| crystal | symmetry | case | method | remark | result |
|---|---|---|---|---|---|
| CuGeAsSe | Pmn2₁, #31 | - | HSE06 | - | computed minimum direct band gap 0.35 eV; crystal density 5.48 g/cm³; energy relative to competing phases -23 meV atom⁻¹ |
| Ni6Cu5Al | Immm | - | r2SCAN | - | electric field gradient (EFG) Vzz at aluminum nuclei -0.83 ×10²¹ V/m²; EFG asymmetry (Al) 0.14; Al quadrupolar coupling constant CQ (absolute value) 2.95 MHz; highest ν_NQR(Al) 0.881 MHz |
| YZrZn₄ | Pmmm, #47 | - | r2SCAN | - | C_abs/V of a small sphere in water (400–700 nm) 21 μm²/μm³; C_abs/V of a small sphere in water (700–1350 nm) 6.6 μm²/μm³ |
| Na₃NpO₄(O₂) | P2₁/c, #14 | - | r2SCAN | - | computed minimum direct band gap 0.88 eV; computed band-gap energy (incl. SOC) 0.70 eV |
| CoV₂S₄ | C2/m, #12 | - | r2SCAN | - | C44 74.2 GPa; C55 61.1 GPa; C66 39.4 GPa; C15 -11.1 GPa; C25 4.8 GPa; C35 -5.9 GPa |
| Ra₂BiI | R3̄m, #166 | - | r2SCAN+rVV10 | - | computed band gap 1.21 eV |
| Sr₃Pd₂ | P4/mbm, #127 | - | r2SCAN | - | unscreened Drude ħω_p 1.76 eV; smallest principal value of unscreened ħω_p 1.64 eV; first (lowest) plasmon energy 6.83 eV; localized surface plasmon resonance quality factor −ε1/ε2 at 633 nm 0.25; total solar absorptance of an opaque surface 46 %; fraction of daylight transmitted by a 10-nm-thick film 36 % |
| BiMgPtO₆ | P4₂nm, #102 | - | r2SCAN | - | compression modulus 167 GPa |
| TiPdPtZn | F4̄3m, #216 | - | r2SCAN | - | interband contribution to ε2 at 0.5 eV 93; interband contribution to ε2 at 0.75 eV 87; interband contribution to ε2 at 1 eV 23; interband contribution to ε2 at 1.25 eV 21; interband contribution to ε2 at 1.5 eV 18; interband contribution to ε2 at 2 eV 12 |
| RbCdIrH₆ | F4̄3m, #216 | - | revTPSS | - | volume 11.5 Å3/atom |
| CaScB₄ | P6/mmm, #191 | - | r2SCAN | - | crystal density 3.21 g/cm³; cohesive energy per atom 5.71 eV per atom; density of states at the Fermi energy 0.181 per eV per atom |
| Sr3H5At | Cmcm | - | r2SCAN shifted to the HSE06 gap | - | refractive index in the long-wavelength limit 2.06; ε∞ 4.22; refractive index n (λ = 589 nm) 2.14; Δn(λ → ∞) 0.021; birefringence at a wavelength of 589 nm 0.032; Abbe number Vd 17 |
| Sc₂TiO₅ | Cmcm, #63 | at 600 K | r2SCAN | - | median phonon MFP for thermal transport 15 nm; median phonon group velocity (heat-carrying modes) 4.2 km/s; median phonon lifetime (heat-carrying modes) 2.9 ps |
| NiCu₆Au | P4/mmm, #123 | - | r2SCAN | - | compression modulus 170 GPa |
| YPd₄Zn₃ | R3̄m, #166 | - | r2SCAN | - | interband contribution to ε2 at 0.5 eV 60; interband contribution to ε2 at 0.75 eV 41; interband contribution to ε2 at 1 eV 26; interband contribution to ε2 at 1.25 eV 23; interband contribution to ε2 at 1.5 eV 18; interband contribution to ε2 at 2 eV 9.8 |
| Mg₄RhCu | P6₂22, #180 | spin-orbit: if heavy | r2SCAN | - | r2SCAN resistivity of a square wire of width 8 nm at 300 K, including any spin-orbit correction 27.9 micro-ohm cm |
| Hf₃Al₃N | Fd3̄m, #227 | - | Boltzmann equation in r2SCAN | - | r2SCAN BTE coherent share of κ_lat at 300 K 3.02 %; ⟨Γ/ω⟩ (phonon BTE, r2SCAN, 300 K) 0.61 % |
| Bi₂GeO₅ | Cmc2₁, #36 | - | r2SCAN | - | mean atoms-in-molecules (AIM) basin volume for Bi 18.5 Å3; mean atoms-in-molecules (AIM) basin volume for Ge 8.2 Å3; mean atoms-in-molecules (AIM) basin volume for O 14.4 Å3 |
| MgMo₃Te₄I₄ | R3m, #160 | - | r2SCAN+rVV10 | - | largest atom-resolved magnetic moment 0.44 Bohr magnetons; magnetisation μ0M 0.00 T; ferromagnetic stabilization energy relative to the lowest competing magnetic order -2 meV per magnetic atom |
| Ca₃Au₂Zn₉ | Immm, #71 | - | r2SCAN | - | width of the energy range where the principal components of Re ε differ in sign 0.00 eV; mean ε2 over 800–2500 nm (interband only, no Drude term) 51 |
| a-HfSiO₄ with a crystalline Nb₃HfC₄ overlayer, interfacial oxygen 4.5 nm⁻² | - | - | r2SCAN with HSE06 band edges | a learned potential made the glass; doubtful | Schottky barrier height for holes 4.524 eV |
| RuSbTe | Pmn2₁, #31 | - | r2SCAN | - | DOS at EF 0.47 per eV per atom |
| BaAg₂Ga₂ | P4/nmm, #129 | - | r2SCAN | - | ΔEf -0.29 eV per atom |
| MgIn₂Se₂S₂ | R3̄m, #166 | - | r2SCAN+rVV10 | without LO-TO splitting | maximum zone-center phonon frequency (no LO-TO splitting) 406 cm-1 |
| Sr₂PO₃N | Pnma, #62 | - | r2SCAN | - | computed minimum direct band gap 4.46 eV |
| Ge₂Sb₂S₅ | P3̄m1, #164 | - | r2SCAN+D4 | - | computed band gap 0.00 eV |
| Ni₉Pt₂Cu | P4/mmm, #123 | - | r2SCAN+SOC | - | copper orbital moment m_orb for S ∥ c 0.005 Bohr magnetons; orbital moment of Cu for a-axis magnetisation 0.004 Bohr magnetons |
| Hf₂CrB₆ | P6/mmm, #191 | - | r2SCAN+SOC | - | chromium orbital moment m_orb for S ∥ c 0.032 Bohr magnetons |
| LaMnRuC₂ | I4̄m2, #119 | - | r2SCAN | - | magnetisation μ0M 0.40 T; spin polarisation P(EF) -26 % |
| Zr3IrGa5 | P-62m | - | r2SCAN | - | ħω_p 3.22 eV; root-mean-square Fermi velocity 4.61 ×10⁵ m/s; electrical resistivity times electron MFP 23.1 ×10⁻¹⁶ Ω m²; min. plasma freq. 2.94 eV; highest plasma frequency ωp in any direction 3.71 eV; resistivity–mean free path product along the best axis 14.4 ×10⁻¹⁶ Ω m² |
| Sr₂ZrPd₃Sb₄ | P4̄m2, #115 | - | MACE-MPA-0 (machine-learned potential) | - | single-crystal elastic constant C44 6.97 GPa; Poisson's ratio (Hill) 0.405; vL (polycrystal) 3.499 km/s; S-wave velocity of the polycrystalline material 1.396 km/s; Debye temperature derived from elastic moduli 161.4 K |
| CaZn₂F₆ | C2/m, #12 | - | r2SCAN | - | ε(0) 9.0 |